S4 Ta1 (No. 15), at 300 K
functional: r2SCAN+rVV10
lattice thermal conductivity (a): 14 W/(m K)
lattice thermal conductivity (b): 1.1 W/(m K)
lattice thermal conductivity (c): 1.4 W/(m K)

Na3 O4 Rh1 (No. 139)
functional: PBEsol+DMFT
largest lasting moment of a d shell in the paramagnet: 0.558 μB
largest instantaneous moment of a d shell: 1.497 μB
mass enhancement of the quasiparticles: 1.356